First-principles data

Task: estimate the r2SCAN meta-GGA result for ZnLa$_{10}$Si$_5$ (No. 42).
Answer: log moment slope with log volume 2.44 and hydrostatic bulk modulus 50.1 GPa

Q: What does r2SCAN+U+rVV10 give for Mn$_4$SiO$_7$TeBr$_2$ (No. 11)?
A: The bulk modulus is 67 GPa.

Task: estimate the r2SCAN+rVV10 result for CaK$_2$I$_2$Br$_2$ (No. 71).
Answer: electron density of states mass 0.59 m_e, effective density of conduction states at 300 K 1.1e+19 per cm³, distance to the next conduction band 0.61 eV, hole mass 1.1 m_e, hole density of states mass 1.9 m_e and effective density of valence states at 300 K 6.6e+19 per cm³

Task: estimate the rVV10 result for Ar (Pm-3n) (at 3 GPa) (remark: doubtful: two programs disagree under rVV10).
Answer: lowest optical phonon at the zone centre (negative if imaginary) 45.25 cm⁻¹

Task: estimate the r2SCAN meta-GGA result for Ba3YWAs5 (P-1).
Answer: volume 32 Å³ per atom

Task: estimate the r2SCAN+rVV10 shifted to the HSE06 gap result for CeTl$_2$GeSe$_4$ (No. 10).
Answer: calculated onset above band gap 0.22 eV, onset of direct absorption at 10 per μm 1.62 eV, direct absorption at 589 nm 10 per μm and efficiency of an ideal solar cell 0.5 μm thick by direct absorption 24.5 %

Task: estimate the r2SCAN+U result for MnZnGe$_2$O$_6$ (No. 14).
Answer: hole mass (along b) 13 m_e and hole mass (at 13° from the normal to the bc plane) 18 m_e

Task: estimate the r2SCAN meta-GGA result for Au$_4$SrSi$_2$ (No. 65).
Answer: permittivity at 633 nm (ε1) -0.25 and permittivity at 633 nm (ε2) 15